Calculated properties

According to DFT-r2SCAN, rhombohedral Cu4MgSc3 (R-3m) has a hyperbolic window width of 0.00 eV and an average interband contribution to Im(ε) in the 800–2500 nm range of 31.

At the DFT-r2SCAN level, tetragonal AuIr3La2Ge4 (P-4m2) shows a hyperbolic window width of 0.00 eV and an average interband contribution to Im(ε) in the 800–2500 nm range of 41.

According to DFT-r2SCAN, monoclinic Ga2Zn8Pt (C2/m) has a hyperbolic window width of 0.00 eV and an average interband contribution to Im(ε) in the 800–2500 nm range of 71.

According to DFT-r2SCAN, Ba5Mg4Ga (P4/mmm) has a hyperbolic window width of 0.00 eV and an average interband contribution to Im(ε) in the 800–2500 nm range of 26.

According to DFT-r2SCAN, tetragonal RhNa2P2 (P4/mbm) has a hyperbolic window width of 0.08 eV and an average interband contribution to Im(ε) in the 800–2500 nm range of 3.8.

At the DFT-r2SCAN level, tetragonal AuPd3Y2Ge4 (P-4m2) shows a hyperbolic window width of 0.00 eV and an average interband contribution to Im(ε) in the 800–2500 nm range of 27.

According to DFT-r2SCAN, orthorhombic AuZr3P (Cmcm) has a hyperbolic window width of 0.00 eV and an average interband contribution to Im(ε) in the 800–2500 nm range of 37.

At the DFT-r2SCAN level, SrCu2Ga5 (Immm) shows a hyperbolic window width of 0.00 eV and an average interband contribution to Im(ε) in the 800–2500 nm range of 43.